Computed values

MgLi2SnSe4 (space group I-4) by PBEsol+D3(BJ) → volume 24.2 Å³/atom
Li2CuMgF6 (space group P1) by r2SCAN meta-GGA → volume 10.1 Å³/atom